Simulation summary

UAs2 (P4/nmm) by r²SCAN+D3 => spin moment of U 1.86 μB; vs experiment: ordered moment = 1.6 μB (tetragonal, for U, neutron diffraction)